DFT results

Within PBEsol, Reuss's bound at 300 K, Sc7P3 (P63mc) is found to have a Reuss lower bound on the bulk modulus at room temperature from GGA-PBEsol of 78.5 GPa.

Li5TaO5 (I-4) was studied in PBEsol, Reuss's bound at 300 K, where its Reuss lower bound on the bulk modulus at room temperature from GGA-PBEsol equals 83.9 GPa.

Within PBEsol, Reuss's bound at 300 K, TbHg (Pm-3m) is found to have a Reuss lower bound on the bulk modulus at room temperature from GGA-PBEsol of 70.3 GPa.

D023 HfAl3 was studied in PBEsol, Reuss's bound at 300 K, where its Reuss lower bound on the bulk modulus at room temperature from GGA-PBEsol equals 107 GPa.

Within PBEsol, Reuss's bound at 300 K, monoclinic AlNbO4 (C2/m) is found to have a Reuss lower bound on the bulk modulus at room temperature from GGA-PBEsol of 180 GPa.

ScIr2P2 (P-3m1) was studied in PBEsol, Reuss's bound at 300 K, where its Reuss lower bound on the bulk modulus at room temperature from GGA-PBEsol equals 163 GPa.

Within PBEsol, Reuss's bound at 300 K, DySb (Fm-3m) is found to have a Reuss lower bound on the bulk modulus at room temperature from GGA-PBEsol of 65 GPa.

spinel CuHf2S4 was studied in PBEsol, Reuss's bound at 300 K, where its Reuss lower bound on the bulk modulus at room temperature from GGA-PBEsol equals 100.4 GPa.

RhTe2 (Pnnm) was studied in PBEsol, Reuss's bound at 300 K, where its Reuss lower bound on the bulk modulus at room temperature from GGA-PBEsol equals 105 GPa.

Within PBEsol, Reuss's bound at 300 K, Sc2FeRh4SiB2 (P4/mbm) is found to have a Reuss lower bound on the bulk modulus at room temperature from GGA-PBEsol of 222.6 GPa.

PdAg5HgIn (P4/mmm) was studied in PBEsol, Reuss's bound at 300 K, where its Reuss lower bound on the bulk modulus at room temperature from GGA-PBEsol equals 108 GPa.

CaPd2Si2 (I4/mmm) was studied in PBEsol, Reuss's bound at 300 K, where its Reuss lower bound on the bulk modulus at room temperature from GGA-PBEsol equals 109 GPa.